Calculated properties

1. Sc3HfZr2Ni6 in C2/m, monoclinic: SCAN+rVV10 (remark: doubtful: it includes the strain energy of another functional's geometry) ScZrNi2–ScHfNi2 mixing energy (P4/mmm endmembers as reference) -3.027 meV per atom